DFT results

r²SCAN gives Pb5CdS6 [P-3m1] a cell volume (12 atoms) of 305.9 Å³. GGA-PBEsol gives Co2Zn2Ga [P4/mbm] a cell volume (10 atoms) of 127.9 Å³. GGA-PBEsol gives Y3Sc4AlN8 [Pmmm] a cell volume (Z = 1) of 193.5 Å³ and a volume per atom of 12.09 Å³. GGA-PBE predicts that Fe4Zr4Ge7 [Fmmm] has a cell volume (Z = 8) of 1872 Å³. r²SCAN gives Hf2InC MAX phase [P63/mmc] a cell volume (8 atoms) of 140.6 Å³ and a volume per atom of 17.58 Å³. LDA predicts that MgHfSiO5 [C2/c] has a cell volume of 396.8 Å³ and a number of atoms in the cell of 32. r2SCAN+rVV10 predicts that NaTl2GaI4 [P2/m] has a cell volume (Z = 1) of 301.8 Å³. r2SCAN+rVV10 predicts that Ba4Ag3Ge20 [Pm-3n] has a cell volume (54 atoms) of 1269 Å³. GGA-PBE predicts that HfSi2O6 [C2] has a cell volume (18 atoms) of 275.5 Å³ and a volume per atom of 15.31 Å³. BLYP predicts that MgIn2S4 [Imma] has a cell volume (Z = 4) of 671.2 Å³ and a volume per atom of 23.97 Å³. r²SCAN predicts that chromium monophosphide [Pnma] has a cell volume (8 atoms) of 111.4 Å³. r²SCAN gives Y3In3Bi2O14 [C2] a cell volume of 589.4 Å³ and a number of atoms in the cell of 44.